Calculated properties

optB86b-vdW gives As$_4$Se$_3$S$_3$ in No. 157 a magnetic moment of 0.0 μB per atom.

r2SCAN+rVV10 predicts that MnPt$_2$Se$_6$ in No. 12 (spins alternating (010) planes) has a magnetic moment of 0.0 μB per atom.

HSE06+D3 predicts that CsO$_2$ in No. 71 (remark: the magnetic order is undecided) has a magnetic moment of 0.3 μB per atom.

HSE06 gives Nd2O3 in P-3m1 a magnetic moment of 1.2 μB per atom.